Simulation summary

Bi14MoO24 (space group P1) by an optimally tuned hybrid (PBE-based, with a spin-orbit correction) => min. direct gap minus E_g (optimally tuned hybrid DFT) 0.05 eV